LaAu in #194 / MACE-MPA-0 (machine-learned potential) / unit cell volume: 122.8 Å³ / number of atoms in the cell: 4
Bi₂FeGaO₆ in #146 / PBEsol / conventional cell volume (hexagonal axes, 30 atoms): 367.2 Å³
wurtzite CdS in #186 / AM05 / volume of the conventional unit cell: 100.4 Å³ / number of formula units Z: 2 / volume per atom: 25.10 Å³
HfFeP in #189 / r2SCAN / unit-cell volume (Z = 3): 126.0 Å³
Y₄Ga₃Si in #25 / r2SCAN / volume of the unit cell: 186.6 Å³ / number of atoms in the cell: 8
Ba2Hg3Tl3 in R3m / r2SCAN / volume of the unit cell (hexagonal axes): 743.3 Å³ / number of formula units Z: 3
Ca4Ge3Si in Pm / r2SCAN / unit cell volume (8 atoms): 194.8 Å³
Sc3CoPb3Ge2 in P-62m / HSE06 / unit cell volume (Z = 1): 194.6 Å³
BaAl2HfO6 in P4/mmm / PBEsol / unit-cell volume (10 atoms): 103.9 Å³
SnGeSi₂O₈ in #47 / rigid-ion Morse (force field) / volume of the conventional unit cell: 114.2 Å³ / number of formula units Z: 1
SnWO₅ in #107 / PBEsol / cell volume: 260.3 Å³ / number of formula units Z: 2 / volume per atom: 18.59 Å³
Ti₆GaSi in #187 / r2SCAN / cell volume V: 126.5 Å³ / number of formula units Z: 1
Cs₂AgCoI₆ in #164 / SevenNet-l3i5+D3(BJ) (machine-learned potential) / volume of the unit cell (Z = 1): 380.6 Å³
Al₄PAs₂Sb in #25 / PET-OMAD-S (machine-learned potential) / unit cell volume: 188.8 Å³ / number of atoms in the cell: 8 / volume per atom: 23.60 Å³
Pd₂HgPb₂Bi in #42 / r2SCAN / cell volume V: 547.7 Å³ / number of formula units Z: 4
Ti₅NbSb₂ in #115 / PBE / cell volume: 143.3 Å³ / number of atoms in the cell: 8